DFT results

When NaBaCu2Sb2 in P-3m1 (spin-orbit: if heavy) is calculated with the bands' velocities (r2SCAN, with PBEsol's spin-orbit correction), the plasma energy in r2SCAN, with any correction for spin-orbit coupling is 3.46 eV.